Computed values

La2NiAlO6 in P4/mmm was studied in PBEsol, where its total spin moment per formula unit equals 0.19 μB.
Within r²SCAN+rVV10, TlCu2ZrCl8 in P-1 is found to have a total spin moment of 0.00 μB per formula unit.
Within PBEsol, Ni4Ag in C2/m (remark: another spin order may be lower) is found to have a magnetic moment of 2.36 μB per formula unit.
Th2Co7 in R-3m was studied in r2SCAN, where its net moment equals 8.29 μB per formula unit.
CaRuSi in P4/nmm was studied in PBE, where its magnetic moment equals 0.00 μB per formula unit.
Within r2SCAN, MgZr2N in R-3m is found to have a total spin moment per formula unit of 0.00 μB.
Pb2HgS2I2 in C2/m was studied in r²SCAN+rVV10, where its magnetic moment equals 0.00 μB per formula unit.
Tl5Ce2Br12 in C2/m was studied in r²SCAN+U, where its magnetic moment equals 3.00 μB per formula unit.
Within r2SCAN, Mn4FeGe in P-6m2 is found to have a magnetic moment of 9.41 μB/formula unit.
CsCl-type TmCd in Pm-3m was studied in r2SCAN (remark: other calculations of this phase find no net moment), where its magnetic moment per formula unit equals 1.56 μB.
CaSnF4 in P4/mmm was studied in r2SCAN, where its net moment per formula unit equals 0.00 μB.
BaMoO2F in P4/mmm was studied in r²SCAN+U, where its total spin moment equals 0.00 μB per formula unit.
AgCo2 in P-3m1 was studied in PBEsol (remark: another spin order may be lower), where its net magnetic moment equals 3.37 μB per formula unit.
tetragonal ErPO4 was studied in r2SCAN (remark: 4f moments left out), where its net magnetic moment per formula unit equals 0.00 μB.
ZnAl2Se4 in I-4 was studied in HSE06, where its net moment equals 0.00 μB/formula unit.
LaNi5Si3 in Cmcm was studied in r2SCAN, where its total spin moment equals 0.00 μB/formula unit.
Within r2SCAN, Rb3TlPu2O9 in P-3m1 is found to have a total spin moment per formula unit of 0.00 μB.
OsReO6 in P4/mmm was studied in r2SCAN, where its total spin moment equals 0.00 μB per formula unit.
rhombohedral Bi2Se3 in R-3m was studied in rev-vdW-DF2, where its total magnetic moment equals 0.00 μB per formula unit.
CrCl3 in Pm-3m was studied in BEEF-vdW (remark: not the ground state), where its net magnetic moment equals 3.00 μB per formula unit.
Within r2SCAN, K3MnZn2F9 in P6_3/mmc (remark: another spin order may be lower) is found to have a total magnetic moment of 5.00 μB per formula unit.
Tl3MoNF5 in P1 was studied in r²SCAN+U (remark: the magnetic order is undecided), where its total spin moment equals 1.0 μB/formula unit.
Ni3Pt2Sn4 in P3m1 was studied in r2SCAN, where its total spin moment per formula unit equals 0.00 μB.
orthorhombic As2O5 was studied in r²SCAN+rVV10, where its magnetic moment equals 0.00 μB/formula unit.
Sr3LaAl3O9 in R3c was studied in HSE06, where its magnetic moment per formula unit equals 0.00 μB.
Gd6PdGaAl in Immm was studied in r2SCAN, where its net magnetic moment equals 46.38 μB per formula unit.
Within r2SCAN, Li2WSiO6 in R3 is found to have a magnetic moment of 0.00 μB per formula unit.
TlAgMn2Te4 in I-4 was studied in r²SCAN+rVV10, where its net moment equals 0.00 μB/formula unit.
SrScCl5 in I4/mmm was studied in r2SCAN, where its net moment equals 0.00 μB/formula unit.
Within r²SCANh, Ag8Rh7AsS16 in Cm is found to have a magnetic moment of 0.00 μB per formula unit.
CsMnP in P4/nmm was studied in r2SCAN, where its magnetic moment equals 0.00 μB/formula unit.
AgCuF3 in P2_1/c was studied in r²SCAN+U+rVV10, where its total magnetic moment per formula unit equals 0.00 μB.